Calculated properties

ordered In0.6Ga0.4P0.2As0.8 (space group Cm) by PBEsol+D3 => unit-cell volume 507.9 Å³, number of atoms in the cell 20